First-principles data

Compound; Space group; Functional; Result
rhombohedral I6LuNa3; R3; r²SCAN+SOC; "unit-cell volume (hexagonal axes) 1153 Å³; number of atoms in the cell 30; volume per atom 38.43 Å³"
hexagonal Ag13N11Ta12; P-6m2; r2SCAN; unit-cell volume (Z = 1) 481.7 Å³
PdSiO3; Pmma; HSE06+D3; "unit-cell volume 118.4 Å³; number of formula units Z 2; volume per atom 11.84 Å³"
triclinic Hg2Mg5S4Te4Zn; P1; PBEsol; "unit-cell volume 438.6 Å³; number of atoms in the cell 16"